Compound & Space group & Case & Functional & Remark & Result \\
\hline
monoclinic SrAl$_{2}$O$_{4}$ & - & interstitial potassium atom & a hydrogen-like model (on r2SCAN's band mass) & a hydrogen-like estimate & donor ionisation energy (E$_{C}$ − E$_{D}$) 0.08 eV; trap depth of the deepest defect level, relative to the nearest band edge 0.08 eV \\
bixbyite In2O3 & Ia-3 & interstitial Li & a hydrogen-like model (on r2SCAN's band mass) & a hydrogen-like estimate & donor ionisation energy (E$_{C}$ − E$_{D}$) 0.03 eV; trap depth of the deepest defect level, relative to the nearest band edge 0.03 eV \\
Rh2O3(II)-type Al$_{2}$O$_{3}$ & - & silver-on-aluminum substitution & r2SCAN, against HSE06's band edges & - & donor ionisation energy (E$_{C}$ − E$_{D}$) 5.69 eV; acceptor level above the VBM 3.05 eV; trap depth of the deepest defect level, relative to the nearest band edge 3.41 eV \\
tetragonal Cu$_{2}$InAlTe$_{4}$ & No. 82 & ruthenium-on-copper substitution & r2SCAN+rVV10, against HSE06's band edges & - & donor ionisation energy (E$_{C}$ − E$_{D}$) 1.16 eV; acceptor level above the VBM 1.49 eV; trap depth of the deepest defect level, relative to the nearest band edge 0.39 eV; defect emission peak energy 1.03 eV; classical capture barrier height in the configuration coordinate diagram 2.10 eV \\